Q: What does DFT-PBE give for YO(OH) (space group No. 29)?
A: The unit cell volume is 175.2 Å³, the number of atoms in the cell is 16 and the volume per atom is 10.95 Å³.